First-principles data

- F2IO2Rb in Pca21: DFT-r2SCAN conduction-band density-of-states effective mass 2.7 mₑ, N_c at 300 K 1.1e+20 cm⁻³, ΔE to next CB 0.00 eV, effective hole mass 4.1 mₑ, hole DOS effective mass 10 mₑ, VB effective density of states at 300 K 7.9e+20 cm⁻³
- C10H24AlN3 in P-1: r2SCAN+rVV10 conduction-band density-of-states effective mass 2.5 mₑ, N_c at 300 K 1e+20 cm⁻³, ΔE to next CB 0.51 eV, effective hole mass 11 mₑ, hole DOS effective mass 7.0 mₑ, VB effective density of states at 300 K 4.6e+20 cm⁻³
- Li5PaS5 in C2/m: DFT-r2SCAN conduction-band density-of-states effective mass 12 mₑ, N_c at 300 K 1e+21 cm⁻³, ΔE to next CB 0.00 eV, effective hole mass 1.1 mₑ, hole DOS effective mass 4.4 mₑ, VB effective density of states at 300 K 2.3e+20 cm⁻³
- InIrMg2O6 in R3: DFT-r2SCAN conduction-band density-of-states effective mass 4.6 mₑ, N_c at 300 K 2.5e+20 cm⁻³, separation between the lowest conduction band and the next one of the same spin 0.18 eV, effective hole mass 7.6 mₑ, hole DOS effective mass 9.8 mₑ, VB effective density of states at 300 K 7.7e+20 cm⁻³
- Na3Ni3IO8 in R-3m: r2SCAN+U conduction-band density-of-states effective mass 0.41 mₑ, N_c at 300 K 6.5e+18 cm⁻³, separation between the lowest conduction band and the next one of the same spin 2.07 eV, ΔE from CBM to opposite-spin CBM 0.10 eV, effective hole mass 5.8 mₑ, hole DOS effective mass 13 mₑ
- CuLuS3Sr in Cmcm: DFT-r2SCAN conduction-band density-of-states effective mass 0.64 mₑ, N_c at 300 K 1.3e+19 cm⁻³, ΔE to next CB 0.50 eV, effective hole mass 0.99 mₑ, hole DOS effective mass 1.2 mₑ, VB effective density of states at 300 K 3.1e+19 cm⁻³
- Cu3NaO2 in Ibam: DFT-r2SCAN conduction-band density-of-states effective mass 1.9 mₑ, N_c at 300 K 6.5e+19 cm⁻³, ΔE to next CB 0.30 eV, effective hole mass 1.5 mₑ, hole DOS effective mass 2.7 mₑ, VB effective density of states at 300 K 1.1e+20 cm⁻³
- BaGe2O7Zr in C2: DFT-r2SCAN conduction-band density-of-states effective mass 0.51 mₑ, N_c at 300 K 9.2e+18 cm⁻³, ΔE to next CB 0.75 eV, effective hole mass 2.7 mₑ, hole DOS effective mass 4.5 mₑ, VB effective density of states at 300 K 2.4e+20 cm⁻³
- IrMgNaO4 in Imma: DFT-r2SCAN conduction-band density-of-states effective mass 9.1 mₑ, N_c at 300 K 6.9e+20 cm⁻³, separation between the lowest conduction band and the next one of the same spin 0.20 eV, effective hole mass 1.6 mₑ, hole DOS effective mass 7.1 mₑ, VB effective density of states at 300 K 4.7e+20 cm⁻³
- CsPuSe3Tl in P21/m: r2SCAN+rVV10 conduction-band density-of-states effective mass 13 mₑ, N_c at 300 K 1.1e+21 cm⁻³, separation between the lowest conduction band and the next one of the same spin 0.00 eV, effective hole mass 3.9 mₑ, hole DOS effective mass 2.4 mₑ, VB effective density of states at 300 K 9.3e+19 cm⁻³
- KO8S2Y in R-3: DFT-r2SCAN conduction-band density-of-states effective mass 16 mₑ, N_c at 300 K 1.6e+21 cm⁻³, ΔE to next CB 0.10 eV, effective hole mass 5.4 mₑ, hole DOS effective mass 10 mₑ, VB effective density of states at 300 K 8e+20 cm⁻³
- BaBi2S4 in P-6: r2SCAN+rVV10 conduction-band density-of-states effective mass 1.4 mₑ, N_c at 300 K 4.3e+19 cm⁻³, ΔE to next CB 0.01 eV, effective hole mass 3.1 mₑ, hole DOS effective mass 6.7 mₑ, VB effective density of states at 300 K 4.4e+20 cm⁻³
- F5InSn in Immm: DFT-r2SCAN conduction-band density-of-states effective mass 1.1 mₑ, N_c at 300 K 2.7e+19 cm⁻³, ΔE to next CB 1.85 eV, effective hole mass 1.6 mₑ, hole DOS effective mass 4.0 mₑ, VB effective density of states at 300 K 2e+20 cm⁻³
- C4H8N6 in P21/c: r2SCAN+rVV10 conduction-band density-of-states effective mass 4.4 mₑ, N_c at 300 K 2.3e+20 cm⁻³, ΔE to next CB 0.07 eV, effective hole mass 6.4 mₑ, hole DOS effective mass 9.2 mₑ, VB effective density of states at 300 K 7e+20 cm⁻³
- NiUO4 in Imma: r2SCAN+U conduction-band density-of-states effective mass 10 mₑ, N_c at 300 K 7.9e+20 cm⁻³, separation between the lowest conduction band and the next one of the same spin 0.00 eV, effective hole mass 3.3 mₑ, hole DOS effective mass 3.8 mₑ, VB effective density of states at 300 K 1.8e+20 cm⁻³
- Au4P10Pb in R3m: DFT-r2SCAN conduction-band density-of-states effective mass 0.24 mₑ, N_c at 300 K 3e+18 cm⁻³, ΔE to next CB 1.10 eV, effective hole mass 0.35 mₑ, hole DOS effective mass 0.32 mₑ, VB effective density of states at 300 K 4.6e+18 cm⁻³
- Cl8GeRb6 in R-3: r2SCAN+rVV10 conduction-band density-of-states effective mass 7.3 mₑ, N_c at 300 K 4.9e+20 cm⁻³, ΔE to next CB 0.06 eV, effective hole mass 17 mₑ, hole DOS effective mass 8.5 mₑ, VB effective density of states at 300 K 6.2e+20 cm⁻³
- SmPtF7 in P21/c: DFT-r2SCAN conduction-band density-of-states effective mass 9.0 mₑ, N_c at 300 K 6.8e+20 cm⁻³, ΔE to next CB 0.00 eV, effective hole mass 8.4 mₑ, hole DOS effective mass 15 mₑ, VB effective density of states at 300 K 1.4e+21 cm⁻³
- ILiNa4O6 in C2/m: DFT-r2SCAN conduction-band density-of-states effective mass 0.56 mₑ, N_c at 300 K 1.1e+19 cm⁻³, ΔE to next CB 3.88 eV, effective hole mass 4.4 mₑ, hole DOS effective mass 8.5 mₑ, VB effective density of states at 300 K 6.2e+20 cm⁻³
- elpasolite Cs2F6FeK: r2SCAN+U conduction-band density-of-states effective mass 25 mₑ, N_c at 300 K 3.2e+21 cm⁻³, separation between the lowest conduction band and the next one of the same spin 0.00 eV, ΔE from CBM to opposite-spin CBM 2.84 eV, effective hole mass 6.0 mₑ, hole DOS effective mass 16 mₑ
- AgScSrTe3 in Cmcm: r2SCAN+rVV10 conduction-band density-of-states effective mass 0.92 mₑ, N_c at 300 K 2.2e+19 cm⁻³, ΔE to next CB 0.02 eV, effective hole mass 0.39 mₑ, hole DOS effective mass 0.48 mₑ, VB effective density of states at 300 K 8.3e+18 cm⁻³
- F2OSi in P21: r2SCAN+rVV10 conduction-band density-of-states effective mass 0.58 mₑ, N_c at 300 K 1.1e+19 cm⁻³, ΔE to next CB 2.14 eV, effective hole mass 20 mₑ, hole DOS effective mass 22 mₑ, VB effective density of states at 300 K 2.6e+21 cm⁻³
- MnSeO3 in Pnma: r2SCAN+U conduction-band density-of-states effective mass 1.4 mₑ, N_c at 300 K 4.4e+19 cm⁻³, separation between the lowest conduction band and the next one of the same spin 0.07 eV, effective hole mass 4.1 mₑ, hole DOS effective mass 8.1 mₑ, VB effective density of states at 300 K 5.8e+20 cm⁻³
- CaCdO2 in P4/mmm: DFT-r2SCAN conduction-band density-of-states effective mass 0.21 mₑ, N_c at 300 K 2.5e+18 cm⁻³, ΔE to next CB 3.65 eV, effective hole mass 0.89 mₑ, hole DOS effective mass 2.9 mₑ, VB effective density of states at 300 K 1.2e+20 cm⁻³